Computed values

formula & space group & system & theory & remark & result \\
\hline
Cu$_2$InGaO$_4$ & P$\bar{3}$m1 & (10$\bar{1}$0) facet & r²SCAN & on (10−10), with the saddle 0.36 eV below the gas & barrier to splitting gaseous NH3 in r2SCAN 0.00 eV \\
CaPt2SnSb & P21/m & - & r²SCAN & - & formation energy -0.81 eV per atom \\
Zr2TaRu5Si2 & P4/mbm & - & r²SCAN & - & states at Fermi level with spin-orbit coupling 0.42 per eV per atom; cohesive energy with spin-orbit coupling 6.61 eV/atom \\
Ca$_2$RuAgO$_6$ & R3 & K at the Ca position (KCa) (site 1 of 2), site fraction 1/14 & r2SCAN+D3(BJ)-ATM & - & computed gap between filled and empty levels 0.000 eV \\